First-principles data

Task: estimate the r²SCAN result for Ca3SiO (Imma).
Answer: cell volume V 417.8 Å³, number of formula units Z 4 and volume per atom 20.89 Å³

Q: What does vdW-DF3-opt2 give for CdMg$_{5}$S$_{5}$Se (P3m1)?
A: The cell volume V is 284.9 Å³ and the number of atoms in the cell is 12.

Task: estimate the HSEsol result for Cs$_{23}$AlTh$_{12}$Se$_{36}$ (Cm).
Answer: cell volume V (Z = 2) 5304 Å³

Task: estimate the PBEsol result for K2MgC2O6 (R-3m).
Answer: cell volume V (hexagonal axes, 33 atoms) 395.8 Å³

Q: What does r²SCAN give for Na$_{2}$PtH$_{4}$ (I4/mmm)?
A: The cell volume V is 157.2 Å³ and the number of formula units Z is 2.

Task: estimate the PBE result for Sn$_{3}$HfO$_{8}$ (C2/m).
Answer: cell volume V (Z = 2) 303.7 Å³ and volume per atom 12.66 Å³

Q: What does r2SCAN+rVV10 give for GaOF (Pmmn)?
A: The cell volume V (6 atoms) is 63.66 Å³ and the volume per atom is 10.61 Å³.

Q: What does PET-OMat-S (machine-learned potential) give for NiY$_{2}$SnS$_{6}$ (P$\bar{6}$m2)?
A: The cell volume V is 235.0 Å³ and the number of atoms in the cell is 10.

Task: estimate the optPBE-vdW result for MgZnO$_{2}$ (Pmn2$_{1}$).
Answer: cell volume V (8 atoms) 102.8 Å³

Q: What does MACE-MPA-0 (machine-learned potential) give for CaRu$_{2}$S$_{6}$ (P$\bar{3}$1m)?
A: The cell volume V is 172.0 Å³ and the number of formula units Z is 1.

Q: What does r²SCAN give for In$_{3}$TaS$_{4}$ (I$\bar{4}$3m)?
A: The cell volume V (Z = 2) is 446.2 Å³ and the volume per atom is 27.88 Å³.

Task: estimate the r²SCAN result for IrSe$_{2}$ (P4$_{2}$/mnm).
Answer: cell volume V (6 atoms) 124.5 Å³

Q: What does r²SCAN give for VO(PO$_{4}$) (P4/nmm)?
A: The cell volume V (Z = 2) is 164.5 Å³.

Task: estimate the LAK result for In$_{5}$AsSb$_{4}$ (I$\bar{4}$).
Answer: cell volume V 720.4 Å³ and number of atoms in the cell 20

Q: What does rev-vdW-DF2 give for CaSn$_{2}$O$_{3}$ (P4/nmm)?
A: The cell volume V (Z = 2) is 202.9 Å³.

Task: estimate the PBEsol result for Cr3Si-type V$_{3}$Ni.
Answer: cell volume V (8 atoms) 97.92 Å³ and volume per atom 12.24 Å³

Task: estimate the r²SCAN result for BaSc2Ti3Ru4 (P4/nmm).
Answer: cell volume V 439.0 Å³ and number of atoms in the cell 20

Task: estimate the r²SCAN result for CdZn4O5 (I4/mmm).
Answer: cell volume V (20 atoms) 212.0 Å³ and volume per atom 10.60 Å³

Q: What does r²SCAN give for Na$_{3}$Li$_{2}$NpO$_{6}$ (C2/m)?
A: The cell volume V is 272.4 Å³, the number of atoms in the cell is 24 and the volume per atom is 11.35 Å³.

Q: What does MACE-MPA-0 (machine-learned potential) give for RhCo4 (Immm)?
A: The cell volume V (10 atoms) is 117.9 Å³.

Task: estimate the PBE result for BaGe (Cmcm).
Answer: cell volume V 271.6 Å³, number of atoms in the cell 8 and volume per atom 33.95 Å³

Q: What does r²SCAN give for Sr$_{8}$RhAu$_{2}$In (P2/m)?
A: The cell volume V (Z = 1) is 508.3 Å³.

Task: estimate the r²SCAN result for MgInSi (P$\bar{1}$).
Answer: cell volume V (Z = 24) 1592 Å³ and volume per atom 22.11 Å³

Task: estimate the PBEsol result for AgGaTe$_{2}$ (I$\bar{4}$2d).
Answer: cell volume V (Z = 4) 479.0 Å³ and volume per atom 29.94 Å³